Simulation summary

Q: What does r²SCAN give for tetragonal Ir2TaO6 (P4_2/mnm)?
A: The crystallographic density D_x is 10.97 g/cm^3, the energy above the lowest-energy combination of other phases is 81 meV atom⁻¹, the cohesive energy is 6.04 eV atom⁻¹ and the N(E_F) is 0.20 per eV per atom.

Task: estimate the r²SCAN result for Ba2HfO4 (I4/mmm).
Answer: crystallographic density D_x 7.34 g/cm^3, energy above the lowest-energy combination of other phases -10 meV atom⁻¹ and cohesive energy 6.54 eV atom⁻¹

Task: estimate the r2SCAN+rVV10 result for a-Zn23.7Ga21O55.3 (remark: a learned potential made the glass).
Answer: dens. 5.280 g/cm^3, tensile modulus 91.316 GPa, mean cation coordination number 4.269, average distance between bonded atoms 1.931 Å and ΔE_f -1.780 eV atom⁻¹

Task: estimate the r2SCAN+rVV10 result for Hg2HfBr6 (P-1).
Answer: crystallographic density D_x 6.45 g/cm^3, energy above the lowest-energy combination of other phases 28 meV atom⁻¹ and cohesive energy 2.96 eV atom⁻¹

Q: What does r2SCAN+D3(BJ) give for triclinic LiYI4 (P-1)?
A: The crystallographic density D_x is 4.507 g/cm^3, the mean nearest-neighbour distance is 2.965 Å, the cell parameter a is 8.560 Å, the lattice parameter b is 9.567 Å and the length of lattice vector c is 12.12 Å.

Task: estimate the r²SCAN result for Ba2ZnTeO6 (Fm-3m).
Answer: crystallographic density D_x 6.92 g/cm^3, energy above the lowest-energy combination of other phases -42 meV atom⁻¹ and cohesive energy 4.69 eV atom⁻¹

Task: estimate the r2SCAN+rVV10 result for 2H-niobium ditelluride.
Answer: crystallographic density D_x 7.02 g/cm^3, energy above the lowest-energy combination of other phases -48 meV atom⁻¹, cohesive energy 4.47 eV atom⁻¹ and N(E_F) 0.47 per eV per atom
As measured, NbTe2 (C2/m) has a density of 7.6 g/cm³.

Q: What does r2SCAN+rVV10 give for orthorhombic Ag4NiTe4 (Pca2_1)?
A: The crystallographic density D_x is 8.27 g/cm^3, the energy above the lowest-energy combination of other phases is 47 meV atom⁻¹, the cohesive energy is 3.16 eV atom⁻¹ and the N(E_F) is 0.21 per eV per atom.

Q: What does r²SCAN give for Sn2Ta2O9 (P2/m)?
A: The crystallographic density D_x is 6.90 g/cm^3, the energy above the lowest-energy combination of other phases is 62 meV atom⁻¹ and the cohesive energy is 6.16 eV atom⁻¹.

Q: What does r²SCAN give for rhombohedral Mg7S2Te5 (R3m)?
A: The crystallographic density D_x is 3.418 g/cm^3, the mean nearest-neighbour distance is 2.640 Å, the cell parameter a is 4.397 Å, the length of lattice vector c is 75.92 Å and the average of the 4 shortest interatomic distances from the Mg site is 2.704 Å.

Q: What does r²SCAN give for tetragonal Tl4Pb8Bi4HTe16 (I4mm) (NM calculation)?
A: The crystallographic density D_x is 8.00 g/cm^3, the cohesive energy is 2.70 eV atom⁻¹ and the N(E_F) is 0.178 per eV per atom.

Task: estimate the r2SCAN+U result for Ba2CuFe2F14 (C2/c) (remark: elastically unstable).
Answer: crystallographic density D_x 4.38 g/cm^3